Computed values

Ca3TcO6 in R-3
functional: DFT (r2SCAN)
valence band edge splitting ΔE$_v$ between spin channels: 1.53 eV
energy of the other spin channel's band edge above the conduction band minimum: 0.40 eV

Rb$_2$LiGdCl$_6$ in Fm-3m
functional: r²SCAN+rVV10
valence band edge splitting ΔE$_v$ between spin channels: 0.00 eV
energy of the other spin channel's band edge above the conduction band minimum: 0.95 eV

rhombohedral UAc3Rb3Te8 in R-3m, #166
functional: r²SCAN+rVV10
valence band edge splitting ΔE$_v$ between spin channels: 0.52 eV
energy of the other spin channel's band edge above the conduction band minimum: 1.01 eV

rhombohedral NiSiF6·6H2O in No. 148
functional: r²SCAN+U+rVV10
valence band edge splitting ΔE$_v$ between spin channels: 0.28 eV
energy of the other spin channel's band edge above the conduction band minimum: 0.20 eV

PuOF2 in C2/c
functional: r²SCAN+U
valence band edge splitting ΔE$_v$ between spin channels: 1.10 eV
energy of the other spin channel's band edge above the conduction band minimum: 1.05 eV

Rb$_3$CmBr$_6$ in P2$_1$/c
functional: r²SCAN+rVV10
valence band edge splitting ΔE$_v$ between spin channels: 0.30 eV
energy of the other spin channel's band edge above the conduction band minimum: 1.06 eV

Cu$_3$Mn$_2$F$_{12}$·12H$_2$O in P-1
functional: r²SCAN+U
valence band edge splitting ΔE$_v$ between spin channels: 0.95 eV
energy of the other spin channel's band edge above the conduction band minimum: 2.05 eV

SrCoRuO$_5$ in C2/c
functional: r²SCAN+U
valence band edge splitting ΔE$_v$ between spin channels: 0.73 eV
energy of the other spin channel's band edge above the conduction band minimum: 0.38 eV

LiCm2OsO6 in P21/c
functional: DFT (r2SCAN)
valence band edge splitting ΔE$_v$ between spin channels: 0.77 eV
energy of the other spin channel's band edge above the conduction band minimum: 2.20 eV

CoFe3Cr2(PO4)6 in R3
functional: r²SCAN+U
valence band edge splitting ΔE$_v$ between spin channels: 0.02 eV
energy of the other spin channel's band edge above the conduction band minimum: 1.09 eV

C$_{10}$H$_9$ClCuN$_2$O$_5$ in C2/m
functional: r²SCAN+rVV10
valence band edge splitting ΔE$_v$ between spin channels: 0.82 eV
energy of the other spin channel's band edge above the conduction band minimum: 0.06 eV

Ce2SbS5Br in P21/c
functional: DFT (r2SCAN)
valence band edge splitting ΔE$_v$ between spin channels: 1.13 eV
energy of the other spin channel's band edge above the conduction band minimum: 0.26 eV

CuMnNp$_2$O$_8$ in P-1
functional: r²SCAN+U
valence band edge splitting ΔE$_v$ between spin channels: 0.16 eV
energy of the other spin channel's band edge above the conduction band minimum: 0.03 eV

La$_6$RhGe$_2$S$_{14}$ in P1
functional: DFT (r2SCAN)
valence band edge splitting ΔE$_v$ between spin channels: 0.79 eV
energy of the other spin channel's band edge above the conduction band minimum: 0.19 eV

YO$_2$ in P-1
functional: DFT (r2SCAN)
valence band edge splitting ΔE$_v$ between spin channels: 0.15 eV
energy of the other spin channel's band edge above the conduction band minimum: 4.21 eV

CuC$_4$N$_{10}$H$_{10}$Cl$_2$ in P-1
functional: r²SCAN+rVV10
valence band edge splitting ΔE$_v$ between spin channels: 0.06 eV
energy of the other spin channel's band edge above the conduction band minimum: 1.98 eV